When Sn on In's site next to a vacancy of Zn in InGaZnO4 (P2/m) (an ordered alloy) is calculated with HSE06 (remark: Sn_In–v_Zn can rearrange into a lower defect), the metastable transition level above valence band (0/-1) is 0.83 eV and the metastable transition level below conduction band (0/-1) is 2.15 eV.
When substitutional C next to a Na interstitial defect in c-silicon is calculated with r2SCAN (remark: the host may rearrange around C_Si–Na_i(0); the host may rearrange around C_Si–Na_i(-1)), the metastable transition level above valence band (0/-1) is 0.51 eV.